[r2SCAN] Cs4CuAgAs2 (C2/m): unit cell volume = 577.5 Å³, number of atoms in the cell = 16
[r2SCAN] ScCu6Au6 (Immm): unit cell volume = 395.5 Å³, number of atoms in the cell = 26
[r²SCAN+U] NiRuF5 (C2/c): unit cell volume = 383.3 Å³, number of atoms in the cell = 28
[LAK] TiCu2Si (F-43m): unit cell volume (16 atoms) = 215.1 Å³
[PET-OMat-S (machine-learned potential)] LiCuO (I4/mmm): unit cell volume = 277.7 Å³, number of formula units Z = 8
[PBEsol] ScMnGe (P4/nmm): unit cell volume (Z = 2) = 96.33 Å³
[PET-MAD-S 1.6 (machine-learned potential)] Ti4GeC3 (P-43m): unit cell volume = 121.9 Å³, number of atoms in the cell = 8
[r²SCAN+rVV10] CaSiN2 (Pca21): unit cell volume = 385.0 Å³, number of atoms in the cell = 32, volume per atom = 12.03 Å³
[r2SCAN] V3Cu4 (P6/mmm): unit cell volume = 88.09 Å³, number of atoms in the cell = 7
[r2SCAN] TiVBe4 (P-3m1): unit cell volume (Z = 2) = 124.7 Å³, volume per atom = 10.39 Å³
[PBEsol] KNa3TiS4 (P-43m): unit cell volume = 284.4 Å³, number of formula units Z = 1, volume per atom = 31.60 Å³
[r²SCAN+D3(BJ)-ATM] MgCd3SeS3 (R3m): unit cell volume (hexagonal axes) = 604.8 Å³, number of formula units Z = 3